At the r2SCAN level, a carbon substitutional on oxygen complexed with a silicon substitutional on zirconium in monoclinic zirconia (remark: the host may rearrange around C_O–Si_Zr(+6); C_O–Si_Zr(+6) may not be converged) shows a (+6/+4) CTL above the VBM of 1.14 eV.

At the r²SCAN with HSE06 band edges level, a silicon vacancy in CdSiAsP [I2₁2₁2₁] (remark: further charges may be stable) shows a (-3/-4) CTL above the VBM of 1.66 eV and a (-3/-4) CTL below the CBM of 0.18 eV.

At the HSE06 level, a hydrogen vacancy in strontium hydroxide (Sr(OH)₂) [Pnma] (Wyck. 4c, x/a = 0.41, y/b = 0.25, z/c = 0.19) shows a (+1/0) CTL above the VBM of 1.90 eV, a donor ionization energy (+1/0) of 4.02 eV, an acceptor ionization energy (0/-1) of 2.45 eV and a (0/-1) CTL below the CBM of 3.47 eV.

At the r²SCAN+rVV10 with HSE06 band edges level, P vacancy in Ca6Bi2AsP [P21/c] shows a (+2/+1) CTL above the VBM of 0.54 eV, a (+2/+1) CTL below the CBM of 0.82 eV, a (+1/0) CTL above the VBM of 1.36 eV and a donor ionization energy (+1/0) of 0.01 eV.